Simulation summary

We ran PBEsol+DMFT at 600 K, paramagnetic on calcite-type vanadium borate (double counting: following, bands: pbesol, kelvin: 600) and found that its gap of the paramagnet by DMFT is 1.5 eV, its paramagnet's largest lasting local moment along one axis by DMFT is 1.98 μB and its largest instantaneous local moment along one axis by DMFT is 2.16 μB.